Simulation summary

We ran HSE on an In atom occupying a Ga lattice site (site 3 of 4) in Al3 As5 Ga4 P2 (space group No. 160) (1 of 12 replaced) and found that its calculated largest energy gap near the Fermi level is 1.640 eV and its calculated gap between the highest occupied and lowest unoccupied levels is 1.640 eV.
When neutral antisite Zn on the Cd sublattice (site 1 of 6) in Cd6 S2 Se5 Zn1 (space group No. 160) (calculated in a cell of 42 atoms) is calculated with HSE, the calculated largest energy gap near the Fermi level is 1.614 eV and the calculated gap between the highest occupied and lowest unoccupied levels is 1.614 eV.